Calculated properties

compound  symmetry  method  result
CdAu$_2$SiS$_2$Se$_2$  Fmm2, orthorhombic  GGA-PBEsol  cell volume V (32 atoms) 735.2 Å³
CoB  Cmcm  PET-OMAD-S (machine-learned potential)  cell volume V 60.42 Å³; number of atoms in the cell 8
Ni6SnSi  P4/mmm  r²SCAN  cell volume V 91.84 Å³; number of atoms in the cell 8
AlMo$_2$Co$_3$  P4/mmm, tetragonal  r²SCAN  cell volume V 73.02 Å³; number of atoms in the cell 6
Sn$_2$InSb  R3m, rhombohedral  GGA-PBEsol  cell volume V (hexagonal axes) 337.2 Å³; number of atoms in the cell 12
zirconium disulfide (ZrS$_2$)  Cmc2$_1$, orthorhombic  SCAN+rVV10  cell volume V (12 atoms) 279.0 Å³; volume per atom 23.25 Å³
Cs2KBiF6  Fm-3m  r²SCAN  cell volume V (40 atoms) 882.0 Å³
Mo4AlGeC2  P-6m2  r²SCAN  cell volume V (8 atoms) 106.2 Å³
Li$_4$O$_3$  C2/m, monoclinic  r²SCAN  cell volume V 354.9 Å³; number of formula units Z 6
InMoTaC  P$\bar{6}$m2, hexagonal  MS0  cell volume V 119.7 Å³; number of atoms in the cell 8
silver subfluoride (Ag$_2$F)  -  r²SCAN  cell volume V 44.46 Å³; number of formula units Z 1
MgSn2O3  Cmc21  GGA-PBE  cell volume V 429.1 Å³; number of formula units Z 4